First-principles data

- cubic In4GeS4 (Pa-3, cubic), Rh dopant on a Ge site (Rh_Ge): the study of a defect (r2SCAN, against HSE06's band edges, with one trapped carrier's self-interaction removed) defect formation enthalpy at mid-gap E_F under the growth conditions most favourable to the defect 2.82 eV